DFT results

AgBaInTe3 [P2_1/m] by r²SCAN+rVV10 => energy above the hull (EAH) 63 meV atom⁻¹, cohesive energy per atom 3.47 eV/atom, mass density 6.36 g/cc, heat of formation with spin-orbit effects included -0.876 eV/atom
IrLiO8S2 [C2/m] by r²SCAN => formation energy -1.4 eV/atom